- Al4Sb3As (P-43m): r2SCAN+rVV10 (remark: without LO-TO splitting) highest Γ-point phonon frequency 360 1/cm
- In₀.₆₇Zn₀.₃₃Ox glass: r2SCAN with HSE06's shift (remark: a learned potential made the glass) real part of the refractive index at 633 nm 2.158
- Ag₂ZnGeTe₄ (I4̄): r2SCAN + spin-orbit coupling (remark: The undoped crystal's own electrons and holes change the coefficient by 10 μV/K or more up to 10¹⁹ per cm³ at 600 K and up to 10¹⁹ at 900 K, and the second set's often at heavier doping and lower temperature too. Those values, of which some even have their sign reversed, hang on the gap, and on giving electrons and holes the same relaxation time. r2SCAN usually makes a gap too narrow. HSE06 gives these bands a gap of 0.72 eV) undoped Seebeck coefficient at 300 K -230 uV/K, undoped Seebeck coefficient at 600 K -93 uV/K, undoped Seebeck coefficient at 900 K -36 uV/K
- La₂Ir₅Si₄ (Fmmm): DFT (r2SCAN) imaginary part of the interband dielectric function at 3 eV 11, imaginary part of the interband dielectric function at 5 eV 8.8
- ZnPbP₈ (P4/nmm), temperature: 600, bands: hse06, carriers: holes, doping: 19: strained cells' stresses (r2SCAN) longitudinal elastic constant supplied to AMSET 67 GPa
- MoRh₃Ga₂ (P4/mmm): DFT (r2SCAN) electron occupation of the 4d subshell per molybdenum atom 5.0, mean energy of the filled molybdenum 4d states measured from the Fermi level -2.90 eV, electron occupation of the 4d subshell per rhodium atom 8.3, mean energy of the filled rhodium 4d states measured from the Fermi level -3.23 eV, electron occupation of the 4s subshell per gallium atom 1.0, mean energy of the filled gallium 4s states measured from the Fermi level -8.19 eV
- cinnabar-type mercury(II) oxide: r2SCAN+rVV10 (remark: without LO-TO splitting) highest Γ-point phonon frequency 586 1/cm
- As₂Sb₂STe₅, ultrathin sheet: DFT (LDA) (remark: doubtful: it includes the strain energy of another functional's geometry) enthalpy of formation -0.04 eV atom⁻¹
- MnFe₂Pt (I4/mmm): DFT (r2SCAN) shear modulus 83.3 GPa, Young's modulus E 213 GPa, Poisson ratio 0.28, D_calc 11.3 g/cc, bulk modulus 160 GPa, universal elastic anisotropy index 1.2
- AgCd2GaSe4 (I-42m): HSE06 + spin-orbit coupling Seebeck coefficient S (undoped, DOS scattering, 900 K) -768 uV/K
- WCo₇ (Fm3̄m): DFT (r2SCAN) EFG tensor eigenvalue Vzz for W 0.00 ×10²¹ V/m²
- La₂Mg₃Rh₂ (C2/m): DFT (r2SCAN) elastic stiffness constant C44 43.3 GPa, elastic stiffness constant C55 34.1 GPa, elastic stiffness constant C66 15.5 GPa, elastic stiffness constant C15 -0.7 GPa, elastic stiffness constant C25 -0.5 GPa, elastic stiffness constant C35 3.5 GPa